{"formula": "MgCr₄S₈", "sg": "R-3m", "xc": "r²SCAN", "energy above the hull (EAH) [meV atom⁻¹]": 96, "cohesive energy per atom [eV per atom]": 4.00, "density of states at the Fermi level [per eV per atom]": 0.33, "γ_band [mJ/(mol K²)]": 10.1, "crystal density [g cm⁻³]": 3.41}
{"formula": "TiAg₂", "sg": "P4/nmm", "xc": "r²SCAN", "energy above the hull (EAH) [meV atom⁻¹]": 11, "cohesive energy per atom [eV per atom]": 3.50, "density of states at the Fermi level [per eV per atom]": 0.53, "γ_band [mJ/(mol K²)]": 3.75, "crystal density [g cm⁻³]": 8.48}
{"formula": "ZrNbAu", "sg": "P4/nmm", "xc": "r²SCAN", "energy above the hull (EAH) [meV atom⁻¹]": 26, "cohesive energy per atom [eV per atom]": 5.55, "density of states at the Fermi level [per eV per atom]": 0.80, "γ_band [mJ/(mol K²)]": 5.67, "crystal density [g cm⁻³]": 10.97, "ΔE_f with SOC [eV per atom]": -0.388}
{"formula": "TaNiPt₄", "sg": "Cmmm", "xc": "r²SCAN", "energy above the hull (EAH) [meV atom⁻¹]": 0.0, "cohesive energy per atom [eV per atom]": 6.45, "density of states at the Fermi level [per eV per atom]": 0.68, "γ_band [mJ/(mol K²)]": 9.66, "crystal density [g cm⁻³]": 19.05, "ΔE_f with SOC [eV per atom]": -0.545}
{"formula": "V₄AlC₂", "sg": "Cmcm", "xc": "r²SCAN", "energy above the hull (EAH) [meV atom⁻¹]": 101, "cohesive energy per atom [eV per atom]": 5.84, "density of states at the Fermi level [per eV per atom]": 0.55, "γ_band [mJ/(mol K²)]": 9.10, "crystal density [g cm⁻³]": 5.36}
{"formula": "V₄MoMn", "sg": "P-3m1", "xc": "r²SCAN", "energy above the hull (EAH) [meV atom⁻¹]": 30, "cohesive energy per atom [eV per atom]": 4.69, "density of states at the Fermi level [per eV per atom]": 0.60, "γ_band [mJ/(mol K²)]": 8.46, "crystal density [g cm⁻³]": 7.23}
{"formula": "TaNbRhPt", "sg": "Pmmm", "xc": "r²SCAN", "energy above the hull (EAH) [meV atom⁻¹]": 2, "cohesive energy per atom [eV per atom]": 7.00, "density of states at the Fermi level [per eV per atom]": 0.65, "γ_band [mJ/(mol K²)]": 6.16, "crystal density [g cm⁻³]": 14.97, "ΔE_f with SOC [eV per atom]": -0.621}
{"formula": "Ti4Co", "sg": "I4/m", "xc": "r²SCAN", "energy above the hull (EAH) [meV atom⁻¹]": 48, "cohesive energy per atom [eV per atom]": 4.81, "density of states at the Fermi level [per eV per atom]": 1.17, "γ_band [mJ/(mol K²)]": 13.75, "crystal density [g cm⁻³]": 5.36}
{"formula": "Mo5Rh6Pd", "sg": "Immm", "xc": "r²SCAN", "energy above the hull (EAH) [meV atom⁻¹]": 48, "cohesive energy per atom [eV per atom]": 5.56, "density of states at the Fermi level [per eV per atom]": 0.60, "γ_band [mJ/(mol K²)]": 16.9, "crystal density [g cm⁻³]": 11.53}
{"formula": "SrAcCoO₄", "sg": "Ama2", "xc": "r²SCAN+U", "energy above the hull (EAH) [meV atom⁻¹]": 5, "density of states at the Fermi level [per eV per atom]": 0.11, "γ_band [mJ/(mol K²)]": 1.89, "crystal density [g cm⁻³]": 7.56, "ΔE_f with SOC [eV per atom]": -2.689}
{"formula": "TaAgAu2", "sg": "P4/mmm", "xc": "r²SCAN", "energy above the hull (EAH) [meV atom⁻¹]": 49, "cohesive energy per atom [eV per atom]": 4.48, "density of states at the Fermi level [per eV per atom]": 0.54, "γ_band [mJ/(mol K²)]": 5.08, "crystal density [g cm⁻³]": 16.34, "ΔE_f with SOC [eV per atom]": -0.082}
{"formula": "RuGe", "sg": "Pnma", "xc": "r²SCAN", "energy above the hull (EAH) [meV atom⁻¹]": 56, "cohesive energy per atom [eV per atom]": 5.30, "density of states at the Fermi level [per eV per atom]": 0.75, "γ_band [mJ/(mol K²)]": 3.54, "crystal density [g cm⁻³]": 9.81}
{"formula": "SrAs₂P", "sg": "C2/m", "xc": "r²SCAN", "energy above the hull (EAH) [meV atom⁻¹]": 11, "cohesive energy per atom [eV per atom]": 3.47, "density of states at the Fermi level [per eV per atom]": 0.014, "γ_band [mJ/(mol K²)]": 0.12, "crystal density [g cm⁻³]": 4.56}
{"formula": "LaYPt₄Ge₄", "sg": "P4mm", "xc": "r²SCAN", "energy above the hull (EAH) [meV atom⁻¹]": 16, "cohesive energy per atom [eV per atom]": 5.61, "density of states at the Fermi level [per eV per atom]": 0.50, "γ_band [mJ/(mol K²)]": 11.9, "crystal density [g cm⁻³]": 11.37, "ΔE_f with SOC [eV per atom]": -0.965}
{"formula": "Rb₂Sc(IO₃)₆", "sg": "R-3", "xc": "r²SCAN", "energy above the hull (EAH) [meV atom⁻¹]": 29, "cohesive energy per atom [eV per atom]": 3.24, "density of states at the Fermi level [per eV per atom]": 0.35, "γ_band [mJ/(mol K²)]": 22.4, "crystal density [g cm⁻³]": 4.71, "ΔE_f with SOC [eV per atom]": -0.851}
{"formula": "Ca₂Au₇Ge₂", "sg": "C2/m", "xc": "r²SCAN", "energy above the hull (EAH) [meV atom⁻¹]": 93, "cohesive energy per atom [eV per atom]": 3.65, "density of states at the Fermi level [per eV per atom]": 0.36, "γ_band [mJ/(mol K²)]": 9.2, "crystal density [g cm⁻³]": 11.69, "ΔE_f with SOC [eV per atom]": -0.386}
{"formula": "TaVMn₂Ir₂Al₂", "sg": "P-4m2", "xc": "r²SCAN", "energy above the hull (EAH) [meV atom⁻¹]": 46, "cohesive energy per atom [eV per atom]": 5.65, "density of states at the Fermi level [per eV per atom]": 0.04, "γ_band [mJ/(mol K²)]": 0.80, "crystal density [g cm⁻³]": 12.1, "ΔE_f with SOC [eV per atom]": -0.590}
{"formula": "BaCu₃Rh₄O₁₂", "sg": "Im-3", "xc": "r²SCAN", "energy above the hull (EAH) [meV atom⁻¹]": 40, "cohesive energy per atom [eV per atom]": 4.57, "density of states at the Fermi level [per eV per atom]": 0.49, "γ_band [mJ/(mol K²)]": 23.0, "crystal density [g cm⁻³]": 7.45}
{"formula": "TaVMo", "sg": "P4/nmm", "xc": "r²SCAN", "energy above the hull (EAH) [meV atom⁻¹]": 99, "cohesive energy per atom [eV per atom]": 6.17, "density of states at the Fermi level [per eV per atom]": 1.03, "γ_band [mJ/(mol K²)]": 7.29, "crystal density [g cm⁻³]": 11.62, "ΔE_f with SOC [eV per atom]": -0.088}
{"formula": "Nb₃As", "sg": "P4₂/n", "xc": "r²SCAN", "energy above the hull (EAH) [meV atom⁻¹]": 0.0, "cohesive energy per atom [eV per atom]": 6.05, "density of states at the Fermi level [per eV per atom]": 0.60, "γ_band [mJ/(mol K²)]": 5.64, "crystal density [g cm⁻³]": 8.46}
{"formula": "Pd₁₂CuIn₃", "sg": "P4/mmm", "xc": "r²SCAN", "energy above the hull (EAH) [meV atom⁻¹]": 34, "cohesive energy per atom [eV per atom]": 4.13, "density of states at the Fermi level [per eV per atom]": 0.67, "γ_band [mJ/(mol K²)]": 25.3, "crystal density [g cm⁻³]": 11.27}
{"formula": "Sc2SiSe", "sg": "Cmcm", "xc": "r²SCAN", "energy above the hull (EAH) [meV atom⁻¹]": 4, "cohesive energy per atom [eV per atom]": 5.18, "density of states at the Fermi level [per eV per atom]": 0.45, "γ_band [mJ/(mol K²)]": 4.20, "crystal density [g cm⁻³]": 4.26}
{"formula": "Co₃Zn₂", "sg": "R-3m", "xc": "r²SCAN", "energy above the hull (EAH) [meV atom⁻¹]": 86, "cohesive energy per atom [eV per atom]": 3.38, "density of states at the Fermi level [per eV per atom]": 0.55, "γ_band [mJ/(mol K²)]": 6.55, "crystal density [g cm⁻³]": 8.70}
{"formula": "ZrSe", "sg": "Pnma", "xc": "r²SCAN", "energy above the hull (EAH) [meV atom⁻¹]": 82, "cohesive energy per atom [eV per atom]": 5.58, "density of states at the Fermi level [per eV per atom]": 0.31, "γ_band [mJ/(mol K²)]": 1.46, "crystal density [g cm⁻³]": 6.88}
{"formula": "Fe₆GeSi", "sg": "P4/mmm", "xc": "r²SCAN", "energy above the hull (EAH) [meV atom⁻¹]": 40, "cohesive energy per atom [eV per atom]": 4.67, "density of states at the Fermi level [per eV per atom]": 0.72, "γ_band [mJ/(mol K²)]": 13.52, "crystal density [g cm⁻³]": 7.77}
{"formula": "Ca2Mn3CuGe4", "sg": "P-4m2", "xc": "r²SCAN", "energy above the hull (EAH) [meV atom⁻¹]": 6, "cohesive energy per atom [eV per atom]": 3.81, "density of states at the Fermi level [per eV per atom]": 0.25, "γ_band [mJ/(mol K²)]": 6.0, "crystal density [g cm⁻³]": 5.37}
{"formula": "GaSn5Te6", "sg": "C2/m", "xc": "r²SCAN+rVV10", "energy above the hull (EAH) [meV atom⁻¹]": 44, "cohesive energy per atom [eV per atom]": 3.21, "density of states at the Fermi level [per eV per atom]": 0.32, "γ_band [mJ/(mol K²)]": 9.1, "crystal density [g cm⁻³]": 6.48, "ΔE_f with SOC [eV per atom]": -0.252}
{"formula": "Y₄SbAs₃", "sg": "Cmmm", "xc": "r²SCAN+rVV10", "energy above the hull (EAH) [meV atom⁻¹]": 27, "cohesive energy per atom [eV per atom]": 5.37, "density of states at the Fermi level [per eV per atom]": 0.08, "γ_band [mJ/(mol K²)]": 1.60, "crystal density [g cm⁻³]": 5.67, "ΔE_f with SOC [eV per atom]": -1.699}
{"formula": "CaMg9Au2", "sg": "I41/amd", "xc": "r²SCAN", "energy above the hull (EAH) [meV atom⁻¹]": 40, "cohesive energy per atom [eV per atom]": 2.31, "density of states at the Fermi level [per eV per atom]": 0.45, "γ_band [mJ/(mol K²)]": 12.6, "crystal density [g cm⁻³]": 4.05, "ΔE_f with SOC [eV per atom]": -0.292}
{"formula": "La6Ru2PtCl3", "sg": "C2/m", "xc": "r²SCAN+rVV10", "energy above the hull (EAH) [meV atom⁻¹]": 0.0, "cohesive energy per atom [eV per atom]": 5.43, "density of states at the Fermi level [per eV per atom]": 0.35, "γ_band [mJ/(mol K²)]": 10.0, "crystal density [g cm⁻³]": 6.66, "ΔE_f with SOC [eV per atom]": -1.355}
{"formula": "ScFe₃C", "sg": "Pm-3m", "xc": "r²SCAN", "energy above the hull (EAH) [meV atom⁻¹]": 243, "cohesive energy per atom [eV per atom]": 5.13, "density of states at the Fermi level [per eV per atom]": 0.68, "γ_band [mJ/(mol K²)]": 8.00, "crystal density [g cm⁻³]": 6.21}
{"formula": "Mg₂Rh₄InGe", "sg": "P4/mmm", "xc": "r²SCAN", "energy above the hull (EAH) [meV atom⁻¹]": 0.0, "cohesive energy per atom [eV per atom]": 4.58, "density of states at the Fermi level [per eV per atom]": 0.20, "γ_band [mJ/(mol K²)]": 3.76, "crystal density [g cm⁻³]": 9.15}